First-principles data

TaV5Mo2 (space group I4/mmm) / r²SCAN / colour CIELAB (L*) 80 / colour CIELAB (a*) -1 / colour CIELAB (b*) 3 / colour CIELAB (C*) 3
Ca₂Si₃Zn₅ (space group P4mm) / r²SCAN / colour CIELAB (L*) 74 / colour CIELAB (a*) 2 / colour CIELAB (b*) -7 / colour CIELAB (C*) 7
PRh₁₂Zr₄ (space group Im-3m) / r²SCAN / colour CIELAB (L*) 80 / colour CIELAB (a*) -1 / colour CIELAB (b*) -2 / colour CIELAB (C*) 2
SrCaAg2Bi2 (space group P-3m1) / r²SCAN+rVV10 / colour CIELAB (L*) 79 / colour CIELAB (a*) -4 / colour CIELAB (b*) -2 / colour CIELAB (C*) 4
RhPd5In2 (space group Pbam) / r²SCAN / colour CIELAB (L*) 85 / colour CIELAB (a*) -1 / colour CIELAB (b*) 6 / colour CIELAB (C*) 6
Cu₄Zn₄Zr (space group I4/mmm) / r²SCAN / colour CIELAB (L*) 83 / colour CIELAB (a*) -1 / colour CIELAB (b*) 4 / colour CIELAB (C*) 4
Ag₄CuGa₂ (space group Cmmm) / r²SCAN / colour CIELAB (L*) 88 / colour CIELAB (a*) -1 / colour CIELAB (b*) 2 / colour CIELAB (C*) 2
Ba₅GaMg₄ (space group P4/mmm) / r²SCAN / colour CIELAB (L*) 79 / colour CIELAB (a*) -3 / colour CIELAB (b*) 3 / colour CIELAB (C*) 4
ordered Ti₂Ga₀.₅Al₂.₅ (space group P4/m) / r²SCAN / colour CIELAB (L*) 77 / colour CIELAB (a*) 0.00 / colour CIELAB (b*) 1 / colour CIELAB (C*) 1
BPd₂RhY (space group P4/mmm) / r²SCAN / colour CIELAB (L*) 78 / colour CIELAB (a*) -4 / colour CIELAB (b*) 2 / colour CIELAB (C*) 4
HfAuZn (space group P63/mmc) / r²SCAN / colour CIELAB (L*) 81 / colour CIELAB (a*) -1 / colour CIELAB (b*) 8 / colour CIELAB (C*) 8
Au₃Bi₄O₁₂ (space group Im-3) / r²SCAN / colour CIELAB (L*) 61 / colour CIELAB (a*) -16 / colour CIELAB (b*) 12 / colour CIELAB (C*) 20